With r2SCAN shifted to the HSE06 gap, we obtain for ordered Cs₁.₅Na₀.₅AgH₃ in #164 a n(0) of 1.80, an electronic contribution to the dielectric constant of 3.26, an optical constant n at 589 nm of 1.88, a birefringence in the long-wavelength limit of 0.029, a double refraction for 589 nm light of 0.039 and an Abbe number Vd of 13.
Measurements on NiCl2·2H2O (C2/m) find a refractive index of 1.723 (single crystal, at 589 nm, middle principal value, 293 K, immersion). Calculations on NiCl₂·2H₂O in #12 with r2SCAN+U+rVV10 shifted to the HSE06 gap yield a n(0) of 1.71, an electronic contribution to the dielectric constant of 2.93, an optical constant n at 589 nm of 1.74, a birefringence in the long-wavelength limit of 0.105, a double refraction for 589 nm light of 0.115 and an Abbe number Vd of 42.
With r2SCAN+rVV10 shifted to the HSE06 gap, we obtain for CsKI2 in R-3m a n(0) of 1.72, an electronic contribution to the dielectric constant of 2.94, an optical constant n at 589 nm of 1.75, a birefringence in the long-wavelength limit of 0.006, a double refraction for 589 nm light of 0.007 and an Abbe number Vd of 27.
Calculations on CdCl₈Ge₂Sn in #2 with r2SCAN+rVV10 shifted to the HSE06 gap yield a n(0) of 2.07, an electronic contribution to the dielectric constant of 4.27, an optical constant n at 589 nm of 2.16, a birefringence in the long-wavelength limit of 0.059, a double refraction for 589 nm light of 0.068 and an Abbe number Vd of 16.
With r2SCAN shifted to the HSE06 gap, we obtain for KNpO₆V in #5 a n(0) of 1.80, an electronic contribution to the dielectric constant of 3.26, an optical constant n at 589 nm of 1.84, a birefringence in the long-wavelength limit of 0.184, a double refraction for 589 nm light of 0.199 and an Abbe number Vd of 33.
With r2SCAN+U shifted to the HSE06 gap, we obtain for AsCCoNa₃O₇ in #4 a n(0) of 1.65, an electronic contribution to the dielectric constant of 2.72, an optical constant n at 589 nm of 1.67, a birefringence in the long-wavelength limit of 0.077, a double refraction for 589 nm light of 0.080 and an Abbe number Vd of 45.
Calculations on Cs2S in Pnma with r2SCAN+rVV10 shifted to the HSE06 gap yield a n(0) of 1.98, an electronic contribution to the dielectric constant of 3.91, an optical constant n at 589 nm of 2.07, a birefringence in the long-wavelength limit of 0.032, a double refraction for 589 nm light of 0.045 and an Abbe number Vd of 14.
With r2SCAN shifted to the HSE06 gap with spin–orbit coupling, we obtain for O₆PbPtPu in #163 a n(0) of 2.40, an electronic contribution to the dielectric constant of 5.76, an optical constant n at 589 nm of 2.53, a birefringence in the long-wavelength limit of 0.138, a double refraction for 589 nm light of 0.157 and an Abbe number Vd of 12.
Calculations on CH₃ON₅ in #9 with r2SCAN+rVV10 shifted to the HSE06 gap yield a n(0) of 1.74, an electronic contribution to the dielectric constant of 3.03, an optical constant n at 589 nm of 1.78, a birefringence in the long-wavelength limit of 0.319, a double refraction for 589 nm light of 0.354 and an Abbe number Vd of 26.
Calculations on Cl₆I₂Li₃Pa in #12 with r2SCAN+rVV10 shifted to the HSE06 gap yield a n(0) of 1.93, an electronic contribution to the dielectric constant of 3.74, an optical constant n at 589 nm of 2.13, a birefringence in the long-wavelength limit of 0.036, a double refraction for 589 nm light of 0.123 and a photon energy at which the direct absorption coefficient reaches 1 μm⁻¹ of 2.18 eV.
With r2SCAN shifted to the HSE06 gap, we obtain for AcN₄NpSr in #107 a n(0) of 2.96, an electronic contribution to the dielectric constant of 8.75, an optical constant n at 589 nm of 3.59, a birefringence in the long-wavelength limit of 0.045, a double refraction for 589 nm light of 0.355 and a photon energy at which the direct absorption coefficient reaches 1 μm⁻¹ of 1.71 eV.
Calculations on Li3YAc2Se6 in C2/m with r2SCAN+rVV10 shifted to the HSE06 gap yield a n(0) of 2.47, an electronic contribution to the dielectric constant of 6.11, an optical constant n at 589 nm of 2.65, a birefringence in the long-wavelength limit of 0.080, a double refraction for 589 nm light of 0.126 and a photon energy at which the direct absorption coefficient reaches 1 μm⁻¹ of 2.83 eV.
Calculations on Ag₂F₆Pb in #2 with r2SCAN+rVV10 shifted to the HSE06 gap yield a n(0) of 2.28, an electronic contribution to the dielectric constant of 5.19, an optical constant n at 589 nm of 2.99, a birefringence in the long-wavelength limit of 1.221, a double refraction for 589 nm light of 2.495 and a photon energy at which the direct absorption coefficient reaches 1 μm⁻¹ of 2.45 eV.
With r2SCAN+rVV10 shifted to the HSE06 gap, we obtain for AsSiTe₃ in #148 a n(0) of 4.32, an electronic contribution to the dielectric constant of 18.7, an optical constant n at 589 nm of 5.28, a birefringence in the long-wavelength limit of 0.593, a double refraction for 589 nm light of 0.447 and a photon energy at which the direct absorption coefficient reaches 1 μm⁻¹ of 1.29 eV.
Calculations on Sr2GeS4 in P21/m with r2SCAN+rVV10 shifted to the HSE06 gap yield a n(0) of 2.19, an electronic contribution to the dielectric constant of 4.81, an optical constant n at 589 nm of 2.28, a birefringence in the long-wavelength limit of 0.044, a double refraction for 589 nm light of 0.043 and an Abbe number Vd of 20.
With r2SCAN shifted to the HSE06 gap, we obtain for AcK₂O₆Pu in #14 a n(0) of 2.07, an electronic contribution to the dielectric constant of 4.28, an optical constant n at 589 nm of 2.17, a birefringence in the long-wavelength limit of 0.002, a double refraction for 589 nm light of 0.002 and an Abbe number Vd of 13.